Within r2SCAN+rVV10, Fr$_2$AgCl$_5$ (I4mm) is found to have an energy above the convex hull of 60 meV atom⁻¹, a density of 4.52 g/cm³ and a SOC-corrected formation energy of -1.412 eV per atom.
Rb3PS4 (Pnma) (at 300 K) was studied in r2SCAN+rVV10, where its median mean free path of heat carriers equals 5.2 nm, its median phonon group velocity (heat-carrying modes) equals 1.4 km s⁻¹ and its median lifetime of heat-carrying phonons equals 3.4 ps.
In the lab, PtHg2 (P4/mmm) shows a formation enthalpy of -5.5 kcal/mol. Within r2SCAN, PtHg2 (P4/mmm) is found to have an E$_{form}$ of -0.11 eV per atom.
a-As$_{16}$Se$_{84}$ was studied in r2SCAN+rVV10 (remark: a learned potential made the glass; its conductivities tend to be high), where its k$_{min}$(300 K) in the Cahill-Pohl model equals 0.24 W m⁻¹ K⁻¹, its high-T Cahill-Watson-Pohl minimum thermal conductivity equals 0.25 W m⁻¹ K⁻¹, its P-wave velocity V$_P$ equals 2.09 km s⁻¹ and its v$_T$ equals 1.10 km s⁻¹.
Within r2SCAN+rVV10, Sr$_4$AlP$_4$ (P4$_2$/nmc) is found to have a 11 component of the elastic stiffness tensor in Voigt notation of 81.7 GPa, a 12 component of the elastic stiffness tensor in Voigt notation of 46.1 GPa, a 13 component of the elastic stiffness tensor in Voigt notation of 30.5 GPa, a 33 component of the elastic stiffness tensor in Voigt notation of 86.4 GPa, a 44 component of the elastic stiffness tensor in Voigt notation of 24.8 GPa and a 66 component of the elastic stiffness tensor in Voigt notation of 38.4 GPa.
La$_2$AlRhO$_6$ (Fm$\bar{3}$m) was studied in r2SCAN shifted to the HSE06 gap, where its n(0) equals 2.20, its electronic contribution to the dielectric constant equals 4.83, its refractive index at a wavelength of 589 nm equals 2.25, its V-number equals 32, its direct-transition absorption onset at α = 1 × 10⁴ cm⁻¹ equals 4.37 eV and its calculated absorption onset relative to the band gap equals 1.12 eV.
SrCaAu$_4$ (Immm) was studied in r2SCAN, where its size of the Ca NMR quadrupolar coupling C$_Q$ equals 1.53 MHz and its max. NQR freq. (Ca) equals 0.322 MHz.
Within r2SCAN+rVV10, Ba$_2$ZnBi$_3$ (Pmm2) is found to have a lightness (L*) of 74, a colour parameter a* of 0.00, a b* coordinate in CIELAB colour space of 0.00 and a CIELAB chroma of 1.